Simulation summary

Cr2F8MnZn [C2/m, no. 12] by r2SCAN+U -> root-mean-square displacement of zinc atoms along a at 298 K 0.091 Å, √⟨u_b²⟩ of Zn at 298 K 0.103 Å, rms thermal displacement of Zn atoms parallel to c at 298 K 0.087 Å, root-mean-square displacement of manganese atoms along a at 298 K 0.090 Å, √⟨u_b²⟩ of Mn at 298 K 0.113 Å, rms thermal displacement of Mn atoms parallel to c at 298 K 0.088 Å
clinopyroxene MgGeO3 [C2/c] by DFT (r2SCAN) -> root-mean-square displacement of magnesium atoms along a at 298 K 0.078 Å, √⟨u_b²⟩ of Mg at 298 K 0.073 Å, rms thermal displacement of Mg atoms parallel to c at 298 K 0.069 Å, root-mean-square displacement of germanium atoms along a at 298 K 0.060 Å, √⟨u_b²⟩ of Ge at 298 K 0.064 Å, rms thermal displacement of Ge atoms parallel to c at 298 K 0.060 Å
FeO6TeY [P-31c, no. 163] by r2SCAN+U -> rms thermal displacement of O atoms parallel to c at 298 K 0.081 Å, rms thermal displacement of O atoms normal to the c axis at 298 K 0.076 Å
CrVO4-type iron orthovanadate by r2SCAN+U -> root-mean-square displacement of oxygen atoms along a at 298 K 0.086 Å, √⟨u_b²⟩ of O at 298 K 0.085 Å, rms thermal displacement of O atoms parallel to c at 298 K 0.085 Å